DFT results

In the lab, Na2WO4 (Fd-3m) shows a static permittivity of 5.7 (ceramic, microwave frequency, cold sintered, optimised sintering and heat treatment). We ran HSE06+D3 on cubic sodium wolframate and found that its static relative permittivity is 5.5.
When the diplatinum silicide (112)/bismuth ferrite (11-20) interface is calculated with r2SCAN+rVV10 with HSE06 band edges (remark: this method failed a lab check: a barrier's change between two metals on one substrate), the Ec − EF at the interface is 0.74 eV and the EF − Ev at the interface is 2.64 eV.
When K2Ca3Cl8 in #12 is calculated with HSE06 hybrid DFT, the computed smallest direct gap is 6.97 eV and the computed band gap with SOC is 6.84 eV.
When FeCoRhPt in #119 is calculated with r2SCAN meta-GGA, the average Fe Bader charge is 0.77 e, the average Co Bader charge is 0.46 e, the average Rh Bader charge is -0.37 e and the average Pt Bader charge is -0.87 e.
When p-type transport in Sr2CaBN3 in #123 is calculated with r2SCAN + spin-orbit coupling, the S (300 K, doping 1e+18 cm⁻³) is 601 μV/K, the S (300 K, doping 1e+19 cm⁻³) is 404 μV/K, the S (300 K, doping 1e+20 cm⁻³) is 209 μV/K and the S (300 K, doping 1e+21 cm⁻³) is 44 μV/K.
As measured, FeO (wüstite, Fm-3m) has a bulk modulus of 153 GPa (298 K, isothermal, K' fixed at 4). When iron monoxide in #131 is calculated with r2SCAN+U, the bulk modulus B is 143 GPa.
We ran HSE06 + spin-orbit coupling on CuScTiS4 in #74 and found that its equilibrium electron-hole pair density of the undoped crystal at 300 K is 1.1e+16 per cm³, its equilibrium electron-hole pair density of the undoped crystal at 600 K is 9.4e+17 per cm³ and its equilibrium electron-hole pair density of the undoped crystal at 900 K is 6.7e+18 per cm³.
We ran r2SCAN meta-GGA on K2CdCr2O8·2H2O in #2 and found that its single-crystal elastic constant C11 is 76.4 GPa, its single-crystal elastic constant C12 is 33.7 GPa, its single-crystal elastic constant C13 is 20.7 GPa, its single-crystal elastic constant C22 is 65.4 GPa, its single-crystal elastic constant C23 is 20.9 GPa and its single-crystal elastic constant C33 is 60.4 GPa.
We ran r2SCAN+U on Ba2CoSbO6 in #139 (T = 600 K) and found that its phonon thermal conductivity in the a direction inside one 100 nm grain is 1.9 W/mK, its single-grain lattice thermal conductivity κl (b axis, 100 nm grain) is 1.9 W/mK and its lattice thermal conductivity along the c axis within a single 100 nm grain is 2.9 W/mK.
We ran r2SCAN+U on the (10-1) surface of Bi2InCrO6 in P21/c (ending in 2 O over O, Bi2InCr, O, 2 O and O) and found that its γ_surf is 1.01 J m⁻².
We ran r2SCAN meta-GGA on CsGa3 in #119 and found that its √⟨u_c²⟩ of Cs at 298 K is 0.120 Å, its u_rms of Cs perpendicular to c at 298 K is 0.126 Å, its √⟨u_c²⟩ of Ga at 298 K is 0.102 Å and its u_rms of Ga perpendicular to c at 298 K is 0.109 Å.
We ran HSE06 hybrid DFT on Na3Sc2PuS6 in #12 and found that its computed smallest direct gap is 2.40 eV.
When La2Rh5SnB2 in P4/mbm is calculated with r2SCAN meta-GGA, the ε″ (interband, 0.5 eV) is 44, the ε″ (interband, 0.75 eV) is 20, the ε″ (interband, 1 eV) is 15, the ε″ (interband, 1.25 eV) is 13, the ε″ (interband, 1.5 eV) is 13 and the ε″ (interband, 2 eV) is 15.
We ran PET-OMat-S (machine-learned potential) on Sc4GaC2Pb in #187 and found that its lowest optical phonon frequency at Γ (imaginary shown as negative) is 46.31 cm-1.
We ran r2SCAN+rVV10 on Tl2Pb2Se3 in #12 and found that its mass density is 8.29 g/cc, its energy relative to competing phases is 32 meV/atom and its cohesive energy per atom is 3.25 eV/atom.
When a vacant gallium site in ordered AgGaTe1.5Se0.5 in #5 is calculated with r2SCAN+rVV10 with HSE06 band edges (remark: further charges may be stable), the (-1/-2) CTL above the VBM is 0.37 eV, the (-1/-2) CTL below the CBM is 0.89 eV, the (-2/-3) CTL above the VBM is 0.74 eV and the (-2/-3) CTL below the CBM is 0.52 eV.
When C13H16Ru in #2 is calculated with r2SCAN+rVV10, the energy above hull (E_hull) is 162 meV/atom, the cohesive energy per atom is 4.82 eV/atom and the mass density is 1.84 g/cc.
When HfNi5P2 in #71 is calculated with r2SCAN meta-GGA, the bulk modulus B is 211 GPa.
When the FeCo(110)/barium zinc oxysulfide (011) interface is calculated with r2SCAN+rVV10 with HSE06 band edges (remark: this method failed a lab check: a barrier's change between two metals on one substrate), the Ec − EF at the interface is 1.92 eV and the EF − Ev at the interface is 1.46 eV.
When the (10-11) face of RhPt4 in #166 (7.1 Å thick film) is calculated with SOGGA (remark: doubtful: it includes the strain energy of another functional's geometry), the γ_surf is 2.45 J m⁻².
When Ba8Bi4OF2 in #139 is calculated with HSE06 + spin-orbit coupling, the undoped Seebeck coefficient at 300 K is 339 μV/K, the undoped Seebeck coefficient at 600 K is 158 μV/K and the undoped Seebeck coefficient at 900 K is 87 μV/K.
When UCoGe in #62 is calculated with r2SCAN meta-GGA, the U 6d partial density of states at the Fermi level per eV per U atom is 0.10, the U 5f partial density of states at the Fermi level per eV per U atom is 0.95, the Co 3d partial density of states at the Fermi level per eV per Co atom is 0.21, the Ge 4s partial density of states at the Fermi level per eV per Ge atom is 0.006 and the Ge 4p partial density of states at the Fermi level per eV per Ge atom is 0.14.
When LaCuZnAs2 in #156 is calculated with r2SCAN meta-GGA, the zz component of the La electric-field-gradient tensor in its principal axis system is 0.43 ×10²¹ V/m², the η of the EFG at La is 0.00, the magnitude of CQ(La) is 2.13 MHz, the highest ν_NQR(La) is 0.457 MHz, the zz component of the Cu electric-field-gradient tensor in its principal axis system is 2.29 ×10²¹ V/m² and the η of the EFG at Cu is 0.00.
We ran r2SCAN + spin-orbit coupling on p-type transport in barium disilicate in #62 (remark: The holes are so heavy that they may hop rather than move in bands, which the calculation assumes) and found that its S (300 K, doping 1e+18 cm⁻³) is 729 μV/K, its S (300 K, doping 1e+19 cm⁻³) is 531 μV/K, its S (300 K, doping 1e+20 cm⁻³) is 334 μV/K and its S (300 K, doping 1e+21 cm⁻³) is 150 μV/K.